Simulation summary

Sr<sub>3</sub>AsBrCl<sub>2</sub> (space group No. 123); r²SCAN+rVV10; V<sub>zz</sub>(As): -1.56 ×10²¹ V/m²; As quadrupolar asymmetry parameter η<sub>Q</sub>: 0.00; magnitude of the As quadrupole coupling constant: 11.7 MHz; highest zero-field quadrupole resonance frequency of the As nuclei: 5.87 MHz; V<sub>zz</sub>(Br): -7.71 ×10²¹ V/m²; Br quadrupolar asymmetry parameter η<sub>Q</sub>: 0.00
RuAcAsH (space group No. 129); r²SCAN; V<sub>zz</sub>(Ac): -6.68 ×10²¹ V/m²; Ac quadrupolar asymmetry parameter η<sub>Q</sub>: 0.00; V<sub>zz</sub>(Ru): 0.51 ×10²¹ V/m²; Ru quadrupolar asymmetry parameter η<sub>Q</sub>: 0.00; magnitude of the Ru quadrupole coupling constant: 5.70 MHz; highest zero-field quadrupole resonance frequency of the Ru nuclei: 1.71 MHz
CaYNiO4 (space group I4mm); r²SCAN+U; V<sub>zz</sub>(Ca): -2.65 ×10²¹ V/m²; Ca quadrupolar asymmetry parameter η<sub>Q</sub>: 0.00; magnitude of the Ca quadrupole coupling constant: 2.61 MHz; highest zero-field quadrupole resonance frequency of the Ca nuclei: 0.560 MHz; V<sub>zz</sub>(Y): -9.96 ×10²¹ V/m²; Y quadrupolar asymmetry parameter η<sub>Q</sub>: 0.00
Zn<sub>6</sub>RuY<sub>2</sub> (space group No. 164); r²SCAN; V<sub>zz</sub>(Y): 3.78 ×10²¹ V/m²; Y quadrupolar asymmetry parameter η<sub>Q</sub>: 0.00; V<sub>zz</sub>(Ru): 3.61 ×10²¹ V/m²; Ru quadrupolar asymmetry parameter η<sub>Q</sub>: 0.00; magnitude of the Ru quadrupole coupling constant: 40.2 MHz; highest zero-field quadrupole resonance frequency of the Ru nuclei: 12.1 MHz
MoMnO<sub>4</sub> (space group No. 82); r²SCAN+U+rVV10; V<sub>zz</sub>(Mn): 0.00 ×10²¹ V/m²; V<sub>zz</sub>(Mo): 0.049 ×10²¹ V/m²; Mo quadrupolar asymmetry parameter η<sub>Q</sub>: 0.08; magnitude of the Mo quadrupole coupling constant: 0.026 MHz; highest zero-field quadrupole resonance frequency of the Mo nuclei: 0.008 MHz; V<sub>zz</sub>(O): 3.66 ×10²¹ V/m²
InBiTeS<sub>2</sub> (space group No. 11); r²SCAN+rVV10; V<sub>zz</sub>(Bi): 22.4 ×10²¹ V/m²; Bi quadrupolar asymmetry parameter η<sub>Q</sub>: 0.96; magnitude of the Bi quadrupole coupling constant: 228 MHz; highest zero-field quadrupole resonance frequency of the Bi nuclei: 35.1 MHz; V<sub>zz</sub>(In): -13.5 ×10²¹ V/m²; In quadrupolar asymmetry parameter η<sub>Q</sub>: 0.29
AmBiSr<sub>2</sub>O<sub>6</sub> (space group No. 14); r²SCAN; V<sub>zz</sub>(Sr): -5.45 ×10²¹ V/m²; Sr quadrupolar asymmetry parameter η<sub>Q</sub>: 0.37; magnitude of the Sr quadrupole coupling constant: 40.2 MHz; highest zero-field quadrupole resonance frequency of the Sr nuclei: 6.62 MHz; V<sub>zz</sub>(Bi): 4.72 ×10²¹ V/m²; Bi quadrupolar asymmetry parameter η<sub>Q</sub>: 0.67
Bi<sub>3</sub>Sn (space group No. 59); r²SCAN+rVV10; V<sub>zz</sub>(Sn): 4.75 ×10²¹ V/m²; Sn quadrupolar asymmetry parameter η<sub>Q</sub>: 0.13
Mg<sub>2</sub>BiLiNa<sub>2</sub>O<sub>6</sub> (space group No. 12); r²SCAN; V<sub>zz</sub>(Mg): 0.65 ×10²¹ V/m²; Mg quadrupolar asymmetry parameter η<sub>Q</sub>: 0.65; magnitude of the Mg quadrupole coupling constant: 3.12 MHz; highest zero-field quadrupole resonance frequency of the Mg nuclei: 0.875 MHz
C<sub>5</sub>H<sub>5</sub>AlBr<sub>3</sub>N (space group No. 14); r²SCAN+rVV10; V<sub>zz</sub>(N): -4.44 ×10²¹ V/m²; N quadrupolar asymmetry parameter η<sub>Q</sub>: 0.28; magnitude of the N quadrupole coupling constant: 2.20 MHz; highest zero-field quadrupole resonance frequency of the N nuclei: 1.80 MHz; V<sub>zz</sub>(Al): -0.36 ×10²¹ V/m²; Al quadrupolar asymmetry parameter η<sub>Q</sub>: 0.76
Ga<sub>2</sub>Pt<sub>2</sub>Ba (space group No. 129); r²SCAN; V<sub>zz</sub>(Ba): -0.84 ×10²¹ V/m²; Ba quadrupolar asymmetry parameter η<sub>Q</sub>: 0.00; magnitude of the Ba quadrupole coupling constant: 4.81 MHz; highest zero-field quadrupole resonance frequency of the Ba nuclei: 2.40 MHz
CdCs<sub>2</sub>P<sub>2</sub>O<sub>7</sub> (space group No. 62); r²SCAN; V<sub>zz</sub>(Cd): 6.31 ×10²¹ V/m²; Cd quadrupolar asymmetry parameter η<sub>Q</sub>: 0.14
La4PdIn (space group F-43m); r²SCAN; V<sub>zz</sub>(Pd): 13.5 ×10²¹ V/m²; Pd quadrupolar asymmetry parameter η<sub>Q</sub>: 0.00; magnitude of the Pd quadrupole coupling constant: 216 MHz; highest zero-field quadrupole resonance frequency of the Pd nuclei: 64.7 MHz; V<sub>zz</sub>(In): 7.90 ×10²¹ V/m²; In quadrupolar asymmetry parameter η<sub>Q</sub>: 0.00
UCaNaCl<sub>6</sub> (space group No. 163); r²SCAN+U; V<sub>zz</sub>(Na): 0.112 ×10²¹ V/m²; Na quadrupolar asymmetry parameter η<sub>Q</sub>: 0.00; magnitude of the Na quadrupole coupling constant: 0.282 MHz; highest zero-field quadrupole resonance frequency of the Na nuclei: 0.141 MHz; V<sub>zz</sub>(Ca): 0.58 ×10²¹ V/m²; Ca quadrupolar asymmetry parameter η<sub>Q</sub>: 0.00
CuRhLa<sub>2</sub>As<sub>2</sub>O<sub>2</sub> (space group No. 115); r²SCAN; V<sub>zz</sub>(La): 7.79 ×10²¹ V/m²; La quadrupolar asymmetry parameter η<sub>Q</sub>: 0.08; magnitude of the La quadrupole coupling constant: 38.8 MHz; highest zero-field quadrupole resonance frequency of the La nuclei: 8.31 MHz; V<sub>zz</sub>(Rh): 4.64 ×10²¹ V/m²; Rh quadrupolar asymmetry parameter η<sub>Q</sub>: 0.00
CsRb2AuO (space group P4/mmm); r²SCAN+rVV10; V<sub>zz</sub>(Cs): -31.8 ×10²¹ V/m²; Cs quadrupolar asymmetry parameter η<sub>Q</sub>: 0.00; magnitude of the Cs quadrupole coupling constant: 2.64 MHz; highest zero-field quadrupole resonance frequency of the Cs nuclei: 0.565 MHz; V<sub>zz</sub>(Rb): -20.6 ×10²¹ V/m²; Rb quadrupolar asymmetry parameter η<sub>Q</sub>: 0.00